First-principles data

- Cu₃PSe₃S (No. 8): r2SCAN volume of the conventional unit cell (Z = 2) 313.0 Å³
- tetragonal SrHfO3 (I4/mcm): MACE-MPA-0 (machine-learned potential) conventional cell volume 278.9 Å³, number of formula units Z 4
- Ba2LaBiO6 (C2/m): HSE06 unit cell volume (20 atoms) 337.4 Å³
- Y₃BiCl₁₂ (No. 229): r2SCAN volume of the unit cell (Z = 2) 1190 Å³, volume per atom 37.17 Å³
- BeHgMgTe₃ (No. 44): r2SCAN volume of the conventional unit cell (Z = 2) 363.7 Å³
- Th₂PaGe₂ (No. 127): r2SCAN unit cell volume 254.3 Å³, number of atoms in the cell 10
- Ga₃Al₃P₅As (No. 25): PBE cell volume (Z = 1) 255.6 Å³
- tungsten disilicide (No. 69): PBE unit cell volume 164.1 Å³, number of formula units Z 4
- CePtSn (No. 216): r2SCAN unit cell volume (Z = 4) 299.9 Å³
- Ta3FeRu2 (Cmmm): r2SCAN cell volume V (12 atoms) 184.3 Å³, volume per atom 15.36 Å³
- Cs₂NbPAs (No. 71): PBE unit cell volume (Z = 2) 381.3 Å³, volume per atom 38.13 Å³
- HfCoSi₃ (No. 65): PET-OMat-S (machine-learned potential) unit cell volume 296.9 Å³, number of formula units Z 4
- TaRe₃ (No. 223): PBE volume of the conventional unit cell 127.9 Å³, number of atoms in the cell 8, volume per atom 15.99 Å³
- CuC3N3H4Cl (P-1): r2SCAN+rVV10 cell volume 257.8 Å³, number of atoms in the cell 24
- half-Heusler LiMgSb (F-43m): r2SCAN+rVV10 volume of the unit cell (Z = 4) 286.2 Å³
- SrMnCdP (No. 129): PET-OMat-S (machine-learned potential) unit cell volume (Z = 2) 180.7 Å³
- Zr₂VB₄ (No. 71): r2SCAN unit cell volume 154.5 Å³, number of atoms in the cell 14
- Ta₂S (No. 129): vdW-DF3-opt2 conventional cell volume 100.6 Å³, number of atoms in the cell 6
- Nb₆GaC₄ (No. 63): r2SCAN volume of the unit cell 571.1 Å³, number of formula units Z 4
- Au₂SnMoS₆ (No. 2): r2SCAN+rVV10 volume of the unit cell (Z = 4) 854.0 Å³
- Sc3CF3 (R-3): r2SCAN+rVV10 unit-cell volume (hexagonal axes) 548.1 Å³, number of formula units Z 6
- La3Ru2CuI (R3m): r2SCAN unit cell volume (hexagonal axes) 564.3 Å³, number of atoms in the cell 21
- Mn₃B₄ (No. 71): PBEsol unit cell volume 108.2 Å³, number of formula units Z 2
- CaYO₂ (No. 123): r2SCAN+rVV10 unit cell volume 54.16 Å³, number of formula units Z 1